Calculated properties

* Al3Ga2Hf2 [C2/m, monoclinic]: r²SCAN average Bader volume per Hf atom 16.0 Å3, average Bader volume per Ga atom 21.8 Å3, average Bader volume per Al atom 14.6 Å3
* Au9Mg2Zn3 [C222, orthorhombic]: r²SCAN plasma energy 6.19 eV, rms electron group velocity at EF 9.54 ×10⁵ m/s, resistivity–mean free path product (ρλ) 13.0 ×10⁻¹⁶ Ω m², lowest plasma frequency ωp 5.76 eV, ħω_p (max) 6.55 eV, product of bulk resistivity and mean free path (ρ0λ) along the optimal axis 11.4 ×10⁻¹⁶ Ω m²
* α-Ga2O3(0001) with a ZrZn2 overlayer: r²SCAN with HSE06 band edges (remark: this method failed its lab check) Schottky barrier to the conduction band 0.39 eV, Schottky barrier to the valence band 4.23 eV
* F8GeZn2 [C2/m, monoclinic]: r²SCAN E_f -2.57 eV atom⁻¹
* CuGaGeS4 [I-4, tetragonal], at a temperature of 600 K: r²SCAN phonon frequency at which cumulative κ_lat reaches 50% of the total 48 1/cm, phonon frequency at which cumulative κ_lat reaches 90% of the total 75 1/cm
* Ag6Br12Mn [R-3, rhombohedral]: r²SCAN+U+rVV10 net magnetization 0.20 μB/atom
* Co4Ge [C2/c, monoclinic], spin-polarized, FM: HSE computed Eg 0.00 eV
* C3Ti2Zr [Immm, orthorhombic]: HSE E_f -0.94 eV atom⁻¹
* Ho4S2Se [R-3m, rhombohedral]: r²SCAN, with independent particles thin-film extinction coefficient (k) at λ = 365 nm 1.02, film RI at 365 nm 1.74
* Y2HfS5 [Pnma], at 600 K: r²SCAN frequency ω at which the normalized cumulative κL of 100 nm grains reaches 50% 56 1/cm, frequency ω at which the normalized cumulative κL of 100 nm grains reaches 90% 151 1/cm
* BKLi2O3 [Pnma, orthorhombic]: r²SCAN cv at 298 K 1.05 J g⁻¹ K⁻¹
* Br8Cd3K2 [C2/m, monoclinic]: HSE computed smallest direct gap 4.19 eV, computed band gap with SOC 4.08 eV